According to r2SCAN, SrTeO4 in Pbcn has a bulk over shear modulus of 3.07, a longitudinal sound speed of 4.88 km/s, a transverse sound speed of 2.32 km/s, a mean sound speed of 2.61 km/s, a Debye temperature of 313 K and a minimum lattice thermal conductivity of 0.86 W/(m K). At the r2SCAN level, Sc4Pt5Zn in P4/mmm, no. 123 (remark: metallic, and in good metals electrons carry most of the heat) shows a bulk over shear modulus of 3.49, a longitudinal sound speed of 4.25 km/s, a transverse sound speed of 1.93 km/s, a mean sound speed of 2.18 km/s, a Debye temperature of 252 K and a minimum lattice thermal conductivity of 0.68 W/(m K). According to r2SCAN, Mg15Cu in P-6m2, no. 187 (remark: metallic, and in good metals electrons carry most of the heat) has a bulk over shear modulus of 1.82, a longitudinal sound speed of 5.95 km/s, a transverse sound speed of 3.35 km/s, a mean sound speed of 3.73 km/s, a Debye temperature of 400 K and a minimum lattice thermal conductivity of 0.91 W/(m K). At the r2SCAN+rVV10 level, GdPtBi in F-43m, no. 216 (remark: metallic, and in good metals electrons carry most of the heat) shows a bulk over shear modulus of 2.18, a longitudinal sound speed of 3.60 km/s, a transverse sound speed of 1.92 km/s, a mean sound speed of 2.15 km/s, a Debye temperature of 218 K and a minimum lattice thermal conductivity of 0.48 W/(m K). According to r2SCAN, SrPd2Zn in R-3m, no. 166 has a bulk over shear modulus of 2.49, a longitudinal sound speed of 4.16 km/s, a transverse sound speed of 2.13 km/s, a mean sound speed of 2.38 km/s, a Debye temperature of 265 K and a minimum lattice thermal conductivity of 0.65 W/(m K). At the r2SCAN level, PbRe2O6 in R-3m, no. 166 (remark: metallic, and in good metals electrons carry most of the heat) shows a bulk over shear modulus of 1.74, a longitudinal sound speed of 4.71 km/s, a transverse sound speed of 2.69 km/s, a mean sound speed of 2.98 km/s, a Debye temperature of 378 K and a minimum lattice thermal conductivity of 1.0 W/(m K). According to r2SCAN+U, Ba2CoSi2O7 in P-42_1m, no. 113 has a bulk over shear modulus of 2.30, a longitudinal sound speed of 5.68 km/s, a transverse sound speed of 2.98 km/s, a mean sound speed of 3.33 km/s, a Debye temperature of 400 K and a minimum lattice thermal conductivity of 1.1 W/(m K). At the r2SCAN level, Ca7Ge2NbN9 in P2_1/m, no. 11 shows a bulk over shear modulus of 1.65, a longitudinal sound speed of 6.80 km/s, a transverse sound speed of 3.94 km/s, a mean sound speed of 4.37 km/s, a Debye temperature of 533 K and a minimum lattice thermal conductivity of 1.4 W/(m K).